At the DFT-r2SCAN level, La3MgC4 in C2/m shows a volume-specific absorption cross-section σ_abs/V of a small sphere in H₂O (400–700 nm) of 25 μm²/μm³ and a volume-specific absorption cross-section σ_abs/V of a small sphere in H₂O (700–1350 nm) of 10 μm²/μm³.
According to DFT-r2SCAN, SrIrPtGe2 in P4/nmm has a CIELAB lightness L* of 80, a CIE a* of -6, a CIE b* of 12 and a CIELAB chroma of 14.